{"compound": "a-(MgO)0.613(SiO2)0.312(Al2O3)0.075", "method": "HSE06 hybrid DFT", "remark": "a learned potential made the glass", "computed gap with tail states [eV]": 5.127}
{"compound": "a-(MgO)0.63(SiO2)0.37", "method": "HSE06 hybrid DFT", "remark": "a learned potential made the glass", "computed gap with tail states [eV]": 5.300}
{"compound": "a-(SiO2)0.889(Y2O3)0.111", "method": "HSE06 hybrid DFT", "remark": "a learned potential made the glass", "computed gap with tail states [eV]": 5.889}
{"compound": "a-Si0.57Al0.43O1.027N0.506", "method": "HSE06 hybrid DFT", "remark": "a learned potential made the glass", "computed gap with tail states [eV]": 4.298}